Crystal	Symmetry	Functional	EFG Vzz (N) [×10²¹ V/m²]	Asymmetry parameter of the electric field gradient at N	Magnitude of the N quadrupole coupling constant [MHz]	Highest pure quadrupole resonance frequency of nitrogen [MHz]	EFG Vzz (Cd) [×10²¹ V/m²]	Asymmetry parameter of the electric field gradient at Cd
NH4CdCl3	Pnma	r²SCAN+rVV10	0.17	0.77	0.084	0.079	-4.21	0.96